First-principles data

r2SCAN gives Sr3BeN2O (space group No. 123) a unit cell volume (7 atoms) of 120.3 Å³.